Calculated properties

| crystal | space group | case | functional | remark | ZPL energy for electron capture by the 0 charge state [eV] | classical electron capture barrier for charge state 0 [eV] |
|---|---|---|---|---|---|---|
| triclinic Hf7ZrO16 | No. 1 | O self-interstitial (O(i)) | r2SCAN with HSE06 band edges | further charges may be stable | 3.34 | 0.01 |